{"compound": "As₆O₆S₂", "space_group": "P1̄", "method": "r²SCAN", "volume of the conventional unit cell (14 atoms) [Å³]": 299.0, "volume per atom [Å³]": 21.36}
{"compound": "Zn₃Ni₂₀B₆", "space_group": "Fm3̄m", "method": "r²SCAN", "cell volume V [Å³]": 1122, "number of formula units Z": 4}
{"compound": "Ta2NbTiSi4", "space_group": "Pmm2", "method": "r²SCAN", "volume of the conventional unit cell [Å³]": 124.6, "number of atoms in the cell": 8}
{"compound": "AlGa₂P₃", "space_group": "P3m1", "method": "PBE+D3", "volume of the conventional unit cell [Å³]": 124.9, "number of atoms in the cell": 6, "volume per atom [Å³]": 20.82}
{"compound": "NiSi", "space_group": "Pmmn", "method": "SevenNet-l3i5 (machine-learned potential)", "remark": "doubtful: it relaxed to a cell whose proportions differ from the given one's by over 8%", "conventional cell volume (4 atoms) [Å³]": 46.66}
{"compound": "LuB₂C₂", "space_group": "P4/mbm", "method": "r²SCAN", "cell volume (Z = 2) [Å³]": 97.23}
{"compound": "Ni₂CuCo₃", "space_group": "P3m1", "method": "MACE-MPA-0 (machine-learned potential)", "conventional cell volume [Å³]": 66.52, "number of atoms in the cell": 6}
{"compound": "Lu6CoV5O24", "space_group": "F222", "method": "r²SCAN+U", "unit cell volume [Å³]": 1833, "number of formula units Z": 4}
{"compound": "Al₃ScN₄", "space_group": "P4̄3m", "method": "HSE06", "cell volume V [Å³]": 90.80, "number of atoms in the cell": 8}
{"compound": "CoLiAs", "space_group": "P4/nmm", "method": "r²SCAN", "unit cell volume [Å³]": 86.10, "number of formula units Z": 2}
{"compound": "Ru₂Rb₃Br₉", "space_group": "P6₃/mmc", "method": "r²SCAN+rVV10", "cell volume V [Å³]": 830.8, "number of formula units Z": 2}
{"compound": "Pb3CdSe2Te2", "space_group": "R-3m", "method": "r²SCAN+rVV10", "conventional cell volume (hexagonal axes, Z = 3) [Å³]": 712.0}
{"compound": "IrLaBa₂O₆", "space_group": "Fm3̄m", "method": "MACE-MPA-0 (machine-learned potential)", "unit cell volume (40 atoms) [Å³]": 649.9, "volume per atom [Å³]": 16.25}
{"compound": "chalcopyrite SnZnAs₂", "space_group": "I4̄2d", "method": "r²SCAN+rVV10", "unit cell volume [Å³]": 399.4, "number of formula units Z": 4}
{"compound": "GdLaSiO₅", "space_group": "P2₁/c", "method": "r²SCAN", "conventional cell volume [Å³]": 441.0, "number of formula units Z": 4}
{"compound": "Fe₂YS₃", "space_group": "P3̄m1", "method": "PBEsol", "remark": "not the ground state", "cell volume [Å³]": 99.28, "number of atoms in the cell": 6}